DFT results

CoPt in P4/nmm by r2SCAN -> magnetic moment 2.26 μB/formula unit
Mg2TiAl in F222 by r2SCAN (remark: another spin order may be lower) -> magnetic moment 2.59 μB/formula unit
Ag4Br in Cmcm by rev-vdW-DF2 -> magnetic moment 0.00 μB/formula unit
ScMgCo4B4 in P2_1/m by r2SCAN -> magnetic moment 0.00 μB/formula unit
Li2ZnI4 in Pmn21 by r2SCAN+rVV10 -> magnetic moment 0.00 μB/formula unit
NiCu16ZnGe6 in Pm by HSE06 -> magnetic moment 0.00 μB/formula unit
GaSn2Bi in R3m by r2SCAN -> magnetic moment 0.00 μB/formula unit
KNi2In9 in P6/mmm by r2SCAN -> magnetic moment 0.00 μB/formula unit
Ti4Fe2As3 in Amm2 by r2SCAN (remark: other calculations of this phase find no net moment) -> magnetic moment 4.04 μB/formula unit
Co2PtAl3 in P3m1 by v2-sregTM (remark: another spin order may be lower) -> magnetic moment 3.43 μB/formula unit
Fe2Pd2Pt5 in C2/m by r2SCAN -> magnetic moment 9.08 μB/formula unit
iodine monochloride (ICl) in P2_1/c by rev-vdW-DF2 -> magnetic moment 0.00 μB/formula unit